Simulation summary

Rb6BaBi4Zr4O18 [P2/m]; DFT-r2SCAN; unit cell volume (Z = 1) 620.1 Å³
Hg3MgS2Se2 [Cmm2]; DFT-HSE06; volume of the unit cell 430.0 Å³; number of formula units Z 2; volume per atom 26.88 Å³
As7GeHf4 [Pm]; DFT-r2SCAN; unit cell volume 224.3 Å³; number of atoms in the cell 12; volume per atom 18.69 Å³
BrOY [P4/nmm]; vdW-DF2; cell volume (Z = 2) 133.4 Å³